Computed values

We ran DFT-r2SCAN on CuGeO$_{4}$Zn [Pccm] and found that its magnetic moment per atom is 0.0 μB/atom. When Cl$_{6}$CuNa$_{2}$Pd [P2$_{1}$/m] is calculated with r2SCAN+rVV10, the magnetic moment per atom is 0.0 μB/atom. When Cd$_{2}$GeSe$_{4}$ [I$\bar{4}$] is calculated with r2SCAN+rVV10, the magnetic moment per atom is 0.0 μB/atom. We ran DFT-r2SCAN on Ge$_{3}$Li$_{2}$Mg [P2/m] and found that its magnetic moment per atom is 0.0 μB/atom. We ran DFT-r2SCAN on kesterite Cu$_{2}$Se$_{4}$SnZn and found that its magnetic moment per atom is 0.0 μB/atom. When NOPa [Pnma] is calculated with DFT-r2SCAN, the magnetic moment per atom is 0.0 μB/atom. When HfLi$_{2}$SSe$_{2}$ [Immm] is calculated with DFT-HSE06, the magnetic moment per atom is 0.0 μB/atom. We ran DFT-PBE on AgFe [P4/mmm] and found that its magnetic moment per atom is 1.4 μB/atom. We ran r2SCAN+rVV10 on Ba2AcAu3Si3 [P-6m2] and found that its magnetic moment per atom is 0.0 μB/atom. When LiRhPd2Bi2 [P3m1] is calculated with DFT-PBE, the magnetic moment per atom is 0.0 μB/atom. We ran DFT-r2SCAN on RuScSi [P$\bar{6}$2m] and found that its magnetic moment per atom is 0.0 μB/atom. We ran r2SCAN+rVV10 on Hg2TeO4 [C2/c] and found that its magnetic moment per atom is 0.0 μB/atom.